Simulation summary

compound & symmetry & case & functional & result \\
\hline
SnCa3O & No. 166 & temperature: 300 & self-consistent phonons (a learned potential corrected by r2SCAN, on DFT's structure as the potential relaxed it when warm) & vibrational free energy at 300 K by SCPH in a potential corrected to r2SCAN -11.0 meV per atom; vibrational entropy at 300 K by SCPH in a potential corrected to r2SCAN 152.5 J/(mol K); temperature from which it is stable by SCPH in a potential corrected to r2SCAN 0.0 K \\
NbCs2O3F & No. 8 & temperature: 300 & self-consistent phonons (a learned potential corrected by r2SCAN+rVV10, on DFT's structure as the potential relaxed it when warm) & vibrational free energy at 300 K by SCPH in a potential corrected to r2SCAN 5.7 meV per atom; vibrational entropy at 300 K by SCPH in a potential corrected to r2SCAN 194.6 J/(mol K); temperature from which it is stable by SCPH in a potential corrected to r2SCAN 0.0 K; anharmonicity σ, without zero-point motion, at 300 K by SCPH in a potential corrected to r2SCAN 0.21 \\
AcSrO2I & No. 63 & temperature: 300 & self-consistent phonons (a learned potential corrected by r2SCAN, on DFT's structure as the potential relaxed it when warm) & vibrational free energy at 300 K by SCPH in a potential corrected to r2SCAN -21.9 meV per atom; vibrational entropy at 300 K by SCPH in a potential corrected to r2SCAN 174.5 J/(mol K); temperature from which it is stable by SCPH in a potential corrected to r2SCAN 0.0 K \\
LiSiBO4 & No. 82 & temperature: 300 & self-consistent phonons (a learned potential corrected by r2SCAN, on DFT's structure as the potential relaxed it when warm) & vibrational free energy at 300 K by SCPH in a potential corrected to r2SCAN 95.7 meV per atom; vibrational entropy at 300 K by SCPH in a potential corrected to r2SCAN 74.9 J/(mol K); temperature from which it is stable by SCPH in a potential corrected to r2SCAN 0.0 K \\
CuTaBa3As4 & No. 62 & temperature: 300 & self-consistent phonons (a learned potential corrected by r2SCAN, on DFT's structure as the potential relaxed it when warm) & vibrational free energy at 300 K by SCPH in a potential corrected to r2SCAN -55.3 meV per atom; vibrational entropy at 300 K by SCPH in a potential corrected to r2SCAN 391.5 J/(mol K); anharmonicity σ, without zero-point motion, at 300 K by SCPH in a potential corrected to r2SCAN 0.22 \\
cesium metatantalate (CsTaO3) & No. 99 & temperature: 300 & self-consistent phonons (a learned potential corrected by r2SCAN, on DFT's structure as the potential relaxed it when warm) & vibrational free energy at 300 K by SCPH in a potential corrected to r2SCAN 14.0 meV per atom; vibrational entropy at 300 K by SCPH in a potential corrected to r2SCAN 134.0 J/(mol K); temperature from which it is stable by SCPH in a potential corrected to r2SCAN 0.0 K \\
Ga4SbAs2P & No. 121 & temperature: 300 & self-consistent phonons (a learned potential corrected by r2SCAN, on DFT's structure as the potential relaxed it when warm) & vibrational free energy at 300 K by SCPH in a potential corrected to r2SCAN -16.0 meV per atom; vibrational entropy at 300 K by SCPH in a potential corrected to r2SCAN 256.8 J/(mol K); temperature from which it is stable by SCPH in a potential corrected to r2SCAN 0.0 K \\